DFT (PBEsol) gives CaAl2O4 in P2_1/m, No. 11 (-2.4% strain applied along the [100] axis) (remark: without LO-TO splitting) a highest Γ-point phonon frequency of 725 1/cm.
r2SCAN meta-GGA predicts that AgTa3O8 in Ibam (remark: without LO-TO splitting) has a highest Γ-point phonon frequency of 863 1/cm.
r2SCAN+D3(BJ)-ATM predicts that MgCdSn2P4 in I-4, No. 82 (remark: without LO-TO splitting) has a highest Γ-point phonon frequency of 370 1/cm.
r2SCAN meta-GGA predicts that In3Ga3SbAs5 in Pmm2, No. 25 (remark: without LO-TO splitting) has a highest Γ-point phonon frequency of 241 1/cm.